## orthorhombic SSe₃Zr₂ (space group Pmn2₁)
HSE06+D3 results
unit cell volume: 308.6 Å³
number of formula units Z: 2

## Cd5SeTe4 (space group I-4)
bond-order (force field) results
unit cell volume: 653.1 Å³
number of atoms in the cell: 20
volume per atom: 32.66 Å³